Computed values

## GaInNi4Ti2 (P4/mmm, #123)
r2SCAN results
unit-cell volume: 107.3 Å³
number of atoms in the cell: 8

## Sr2ZrHfO6 (P21/c)
r2SCAN results
unit-cell volume: 275.0 Å³
number of formula units Z: 2

## K2SrMgSb2 (Pmc21)
r2SCAN+rVV10 results
unit-cell volume: 399.7 Å³
number of formula units Z: 2

## monoclinic barium orthotitanate
BEEF-vdW results
unit-cell volume: 516.6 Å³
number of atoms in the cell: 28
volume per atom: 18.45 Å³

## RhIr5Si4 (C2/m, #12)
PBEsol results
unit-cell volume: 279.0 Å³
number of atoms in the cell: 20

## BiNaO2 (C2/c, #15)
PBE results
unit-cell volume (Z = 4): 258.2 Å³
volume per atom: 16.14 Å³

## Al2OsTi (F-43m, #216)
CAM-B3LYP results
unit-cell volume: 226.0 Å³
number of atoms in the cell: 16
volume per atom: 14.13 Å³

## Sc2Y2CSb2 (I4/mmm, #139)
r2SCAN+rVV10+SOC results
unit-cell volume (Z = 2): 313.0 Å³

## BiTi2 (I4/mmm, #139)
PBEsol results
unit-cell volume: 237.0 Å³
number of atoms in the cell: 12

## Pb3SnSe2Te2 (Fmm2, #42)
r2SCAN results
unit-cell volume (Z = 4): 1040 Å³
volume per atom: 32.50 Å³

## VNi5 (C2/m)
PET-OMat-S (machine-learned potential) results
unit-cell volume (Z = 2): 132.2 Å³

## AgHfSiAs (P4/nmm, #129)
LDA results
unit-cell volume (Z = 2): 134.1 Å³

## WAs2 (Cmc21)
PBEsol results
unit-cell volume (12 atoms): 201.8 Å³

## metaarsenous acid (HAsO2) (Pca21, #29)
r2SCAN+D4 results
unit-cell volume (16 atoms): 217.3 Å³

## Ti4C (R-3m)
r2SCAN results
unit-cell volume (hexagonal axes, Z = 3): 224.2 Å³
volume per atom: 14.95 Å³

## WTiO5 (I4mm, #107)
SCAN results
unit-cell volume (Z = 2): 242.2 Å³

## La2GeTe (P42/mmc, #131)
r2SCAN+rVV10 results
unit-cell volume (Z = 4): 520.5 Å³

## iron distannide (FeSn2) (Fmmm, #69)
HSE06 results
unit-cell volume (Z = 8): 478.2 Å³
volume per atom: 19.93 Å³

## Al5Ni2Ti (Cm, #8)
r2SCAN results
unit-cell volume: 223.1 Å³
number of atoms in the cell: 16
volume per atom: 13.95 Å³

## PaCo2TlO6 (Cmcm, #63)
r2SCAN+U results
unit-cell volume: 698.8 Å³
number of atoms in the cell: 40

## GeSi3C3Sn (P3m1, #156)
PET-OMat-S (machine-learned potential) results
unit-cell volume (8 atoms): 113.9 Å³
volume per atom: 14.24 Å³

## Be5Al6Si5As16 (P-4)
HSE06 results
unit-cell volume: 1306 Å³
number of formula units Z: 2

## Rh5CuAl4 (P4/mmm)
PBEsol results
unit-cell volume (Z = 1): 130.0 Å³
volume per atom: 13.00 Å³

## Ta3WSe2Te6 (P3m1, #156)
rev-vdW-DF2 results
unit-cell volume: 303.4 Å³
number of formula units Z: 1